The (20-1) surface of La2AgSn2 (space group C2/m) (ending in La over Sn, La and Sn) was studied in r²SCAN, where its direction-averaged surface stress (tensile positive) equals 0.4 N/m.

Within r²SCAN, the (110) face of Bi2InS4 (space group Pbam) (Bi-terminated, with S beneath) is found to have a direction-averaged surface stress (tensile positive) of 0.2 N/m.

The (100) face of AuMnSb (space group F-43m) (terminated by a half layer of Au, with MnSb beneath) was studied in r²SCAN, where its direction-averaged surface stress (tensile positive) equals -0.1 N/m.

The (10-12) face of ordered Sr0.5Ca0.5Au2 (space group P6/mmm) (Au-terminated, with Au and SrCa beneath) was studied in r²SCAN, where its direction-averaged surface stress (tensile positive) equals 0.5 N/m.

Within r²SCAN, the (001) face of AgO4SrV (space group P21/m) (O-terminated, with Ag and V beneath) is found to have a direction-averaged surface stress (tensile positive) of -0.1 N/m.

Within r²SCAN, the (001) face of LaZn4 (space group Cmcm) (terminated by a half layer of Zn, with LaZn2 beneath) is found to have a direction-averaged surface stress (tensile positive) of 1.1 N/m.

The (103) surface of Eu3Bi2S4F4 (space group I4/mmm) (ending in S (out of SF) over Bi, F (out of SF) and Eu) was studied in r2SCAN+rVV10, where its direction-averaged surface stress (tensile positive) equals 1.2 N/m.

The (001) face of GeHfSe (space group P4/nmm) (Se-terminated, with Hf beneath) was studied in r²SCAN, where its direction-averaged surface stress (tensile positive) equals 3.4 N/m.

The (001) face of Bi6O20P4Sr (space group P-1) (Bi-terminated, with O beneath) was studied in r²SCAN, where its direction-averaged surface stress (tensile positive) equals 0.1 N/m.

Within r²SCAN, the (001) face of Pd2Si2Tb (space group I4/mmm) (terminated by a half layer of Tb, with Si beneath) is found to have a direction-averaged surface stress (tensile positive) of 0.7 N/m.

Within r2SCAN+rVV10, the (001) face of BiSe6Sn3 (space group P21/m) (Se-terminated, with Bi beneath) is found to have a direction-averaged surface stress (tensile positive) of 0.1 N/m.

The (0001) face of chromium heminitride (space group P-31m) (terminated by a half layer of N, with Cr beneath) was studied in r²SCAN, where its direction-averaged surface stress (tensile positive) equals -0.4 N/m.